NW (#194) was studied in vdW-DF-cx, where its conventional cell volume equals 40.36 Å³ and its number of formula units Z equals 2.
Co4Cr3Fe (#139) was studied in DFT-r2SCAN, where its conventional cell volume (16 atoms) equals 187.7 Å³ and its volume per atom equals 11.73 Å³.
Within PET-OMat-S (machine-learned potential), AsAuCu2SSe3 (#8) is found to have a conventional cell volume (16 atoms) of 362.7 Å³.
B5CrNi3 (#63) was studied in DFT-r2SCAN, where its conventional cell volume equals 283.0 Å³ and its number of atoms in the cell equals 36.
YInGa2Al2N6 (Cm) was studied in MACE-MPA-0 (machine-learned potential), where its conventional cell volume equals 312.9 Å³ and its number of atoms in the cell equals 24.
Within PET-OMAD-S (machine-learned potential), O2Ti (#62) is found to have a conventional cell volume of 198.0 Å³ and a number of atoms in the cell of 12.
Within SevenNet-l3i5+D3(BJ) (machine-learned potential), Ti2PtNiGe2 (P-4m2) is found to have a conventional cell volume (Z = 1) of 95.38 Å³.
Within PET-MAD-S 1.6 (machine-learned potential), Cu2GeSe3 (#157) is found to have a conventional cell volume of 261.7 Å³ and a number of formula units Z of 2.
GeHfPd (#62) was studied in DFT-r2SCAN, where its conventional cell volume equals 201.1 Å³ and its number of atoms in the cell equals 12.
Within MACE-MPA-0 (machine-learned potential), Ca2MgN6C6O6 (R-3) is found to have a conventional cell volume (hexagonal axes, Z = 3) of 653.0 Å³.
Bi3SbSe3Te3 (#8) was studied in MACE-MPA-0 (machine-learned potential), where its conventional cell volume (20 atoms) equals 666.2 Å³ and its volume per atom equals 33.31 Å³.
Within DFT-PBEsol, BaPtSi (#198) is found to have a conventional cell volume (Z = 4) of 289.6 Å³ and a volume per atom of 24.13 Å³.
Within DFT-PBEsol, PdCu2Sn4 (R-3m) is found to have a conventional cell volume (hexagonal axes) of 420.9 Å³ and a number of formula units Z of 3.
Within SevenNet-l3i5 (machine-learned potential), C5CrMoSi3 (#160) is found to have a conventional cell volume (hexagonal axes, 30 atoms) of 329.7 Å³.
F4H2KTl (#97) was studied in DFT-PBEsol, where its conventional cell volume equals 230.8 Å³ and its number of atoms in the cell equals 16.
Within DFT-r2SCAN, AgTi3 (#221) is found to have a conventional cell volume of 68.05 Å³ and a number of formula units Z of 1.
Al2GaInSeTe3 (#71) was studied in SevenNet-l3i5 (machine-learned potential), where its conventional cell volume equals 411.2 Å³ and its number of atoms in the cell equals 16.
Within vdW-DF2, Co3O4 (#227) is found to have a conventional cell volume of 569.0 Å³, a number of formula units Z of 8 and a volume per atom of 10.16 Å³.
Na3(HSO4)(SO4)·H2O (#1) was studied in DFT-r2SCAN, where its conventional cell volume (Z = 1) equals 204.3 Å³.
Within SevenNet-0 (machine-learned potential), LaO4Ta (#31) is found to have a conventional cell volume of 298.3 Å³, a number of formula units Z of 2 and a volume per atom of 24.86 Å³.
Within DFT-PBEsol, CdZnS2 (P3m1) is found to have a conventional cell volume of 87.70 Å³ and a number of formula units Z of 1.
wurtzite AlAs was studied in revPBE, where its conventional cell volume equals 96.97 Å³ and its number of atoms in the cell equals 4.
Cs5Pt4Tl (#111) was studied in DFT-r2SCAN, where its conventional cell volume (Z = 1) equals 516.3 Å³.
Within r²SCAN+rVV10, Ag2Cu2Te4Ti (#121) is found to have a conventional cell volume of 469.0 Å³ and a number of atoms in the cell of 18.
Within DFT-HSE06, Cl2CsKO8 (#119) is found to have a conventional cell volume of 429.6 Å³, a number of formula units Z of 2 and a volume per atom of 17.90 Å³.
Ga2Ti5V (#69) was studied in DFT-PBEsol, where its conventional cell volume equals 976.0 Å³, its number of atoms in the cell equals 64 and its volume per atom equals 15.25 Å³.
Cs5P5Se12 (#81) was studied in DFT-HSE06, where its conventional cell volume equals 1575 Å³, its number of atoms in the cell equals 44 and its volume per atom equals 35.80 Å³.
Al3B2N5 (#160) was studied in DFT-r2SCAN, where its conventional cell volume (hexagonal axes) equals 259.9 Å³ and its number of atoms in the cell equals 30.
Within DFT-PBEsol, GaLiNiSr (#160) is found to have a conventional cell volume (hexagonal axes, 12 atoms) of 243.5 Å³.
Er2Fe12P7 (#6) was studied in DFT-r2SCAN, where its conventional cell volume (Z = 1) equals 265.9 Å³ and its volume per atom equals 12.66 Å³.
Cr3O6W (#148) was studied in r²SCAN+U, where its conventional cell volume (hexagonal axes, Z = 6) equals 628.2 Å³.
Sr4Ge4SeS7 (P21) was studied in r²SCAN+rVV10, where its conventional cell volume equals 765.1 Å³ and its number of atoms in the cell equals 32.